PBEsol run on Hg5S4Te (space group I-4m2) finished: unit cell volume = 540.9 Å³, number of formula units Z = 2, volume per atom = 27.04 Å³